First-principles data

1. Cd3Sn3Bi2AsSb3 in Cm: r2SCAN cell volume V (24 atoms) 837.2 Å³
2. BaB₆ (barium hexaboride) in No. 221: CHGNet 0.3.0 (machine-learned potential) unit cell volume 77.99 Å³, number of atoms in the cell 7
3. Ca2 Fe3 Ge4 Ru1 in No. 1: r2SCAN unit cell volume (10 atoms) 173.6 Å³
4. Bi2 Fe1 Ga1 O6 in No. 146: r2SCAN volume of the unit cell (hexagonal axes) 371.1 Å³, number of formula units Z 3, volume per atom 12.37 Å³
5. Zr4Ir7Si6 in Im-3m: r2SCAN cell volume V 525.0 Å³, number of atoms in the cell 34
6. Br3 Ca1 Li1 in No. 161: SevenNet-0 (machine-learned potential) unit-cell volume (hexagonal axes) 872.8 Å³, number of formula units Z 6
7. As2 Cs2 Si1 in No. 72: PBEsol+D3(BJ) unit cell volume (20 atoms) 653.1 Å³
8. SnSb (tin antimonide) in No. 123: PET-OMAD-S (machine-learned potential) cell volume V (2 atoms) 56.51 Å³
9. Ag1 Au6 Ba2 in No. 5: r2SCAN cell volume (Z = 10) 2210 Å³
10. Lu3 O8 Y1 in No. 8: HSE06 unit-cell volume 296.6 Å³, number of atoms in the cell 24, volume per atom 12.36 Å³
11. Ge6 Mn1 Ni4 in No. 121: HSE06 cell volume (22 atoms) 329.2 Å³, volume per atom 14.96 Å³
12. Ti6CSe2 in C2/m: TM cell volume (Z = 2) 263.7 Å³